Task: estimate the hybrid DFT (HSE06) result for Ca2Hf3O8 (#12).
Answer: net moment 0.00 μB/formula unit

Task: estimate the DFT (r2SCAN) result for LiNiSn (Cmcm).
Answer: magnetic moment per formula unit 0.00 μB

Task: estimate the r²SCAN+rVV10 result for GeSb (P-3m1).
Answer: magnetic moment 0.00 μB/formula unit

Task: estimate the hybrid DFT (HSE06) result for NbBO4 (#141).
Answer: net magnetic moment 0.00 μB per formula unit

Task: estimate the DFT-PBEsol result for CoNiAg2Cu4 (#129) (remark: another spin order may be lower).
Answer: total magnetic moment 1.33 μB per formula unit

Task: estimate the r²SCAN+rVV10 result for InSnSiAs (#160).
Answer: magnetic moment 0.00 μB per formula unit

Task: estimate the DFT (r2SCAN) result for In3Ga2Al4As9 (#44).
Answer: total spin moment 0.00 μB/formula unit

Task: estimate the r²SCAN+U result for Mg3Co2Fe2O8 (#12).
Answer: magnetic moment 0.00 μB/formula unit

Q: What does r²SCAN+rVV10 give for Ni2GaSn (#31)?
A: The total magnetic moment is 0.00 μB per formula unit.

Task: estimate the DFT-PBE result for Na2BrCl (#166).
Answer: total magnetic moment 0.00 μB/formula unit

Q: What does DFT (r2SCAN) give for LaTiBO5 (#144)?
A: The total moment μ_tot is 0.00 μB per formula unit.

Q: What does PBE+U give for VFeP2O8 (#11) (remark: other calculations of this phase find no net moment)?
A: The total spin moment is 3.0 μB per formula unit.

Q: What does LAK give for Sb2AlFeO6 (#25) (remark: not the ground state)?
A: The magnetic moment is 5.0 μB per formula unit.

Task: estimate the DFT (r2SCAN) result for V8MoGe (#10) (remark: the magnetic order is undecided).
Answer: total magnetic moment 0.38 μB per formula unit

Task: estimate the HISS result for CoPt3Ni3 (#44) (remark: another spin order may be lower).
Answer: magnetic moment 5.93 μB/formula unit

Task: estimate the DFT (r2SCAN) result for Tl2RhF6 (#139).
Answer: net magnetic moment 0.00 μB/formula unit

Task: estimate the DFT (r2SCAN) result for Ni8SiP2 (P-3).
Answer: net moment 0.00 μB/formula unit

Q: What does DFT-PBEsol give for LuMn6Se8 (Fm-3m) (remark: not the ground state)?
A: The total magnetic moment per formula unit is 25.42 μ_B.

Task: estimate the WC result for MgVO3 (#63) (remark: other calculations of this phase find no net moment).
Answer: total spin moment per formula unit 1.0 μB

Task: estimate the DFT (r2SCAN) result for LiNi2P2O8 (P21/c) (remark: another spin order may be lower).
Answer: total spin moment 3.00 μB per formula unit

Q: What does hybrid DFT (HSE06) give for In2Al2TeS5 (P31)?
A: The magnetic moment per formula unit is 0.00 μB.

Q: What does DFT-PBEsol give for Cu3Ni5 (#139) (remark: another spin order may be lower)?
A: The net moment is 1.87 μB/formula unit.

Q: What does DFT (r2SCAN) give for Cu2Co2Cl6IBr (#1) (remark: another spin order may be lower)?
A: The total spin moment is 8.00 μB per formula unit.

Q: What does hybrid DFT (HSE06) give for TbAl2Si2 (#164) (remark: doubtful: the run may have ended in a false, metastable or unconverged electronic or spin state; other calculations of this phase find no net moment)?
A: The magnetic moment is 5.79 μB/formula unit.

Task: estimate the DFT (r2SCAN) result for KPuP2S7 (#14).
Answer: total magnetic moment per formula unit 5.00 μ_B

Task: estimate the DFT (r2SCAN) result for RhCdZn (#123).
Answer: net magnetic moment 0.00 μB per formula unit

Q: What does DFT (r2SCAN) give for Np3Ir2Ga9 (#12)?
A: The magnetic moment is 0.00 μB/formula unit.

Task: estimate the r²SCAN+rVV10 result for MoVSe4 (#187).
Answer: total magnetic moment per formula unit 0.99 μB

Task: estimate the DFT (r2SCAN) result for RhSi3 (#64).
Answer: total magnetic moment 0.00 μB/formula unit

Task: estimate the DFT-PBE result for LaFeO4 (I41/amd).
Answer: magnetic moment 0.00 μB/formula unit

Q: What does DFT-PBEsol give for CoCu (#65) (remark: another spin order may be lower)?
A: The net moment per formula unit is 1.60 μB.

Q: What does DFT (r2SCAN) give for Y3Au (#62)?
A: The total spin moment is 0.5 μB/formula unit.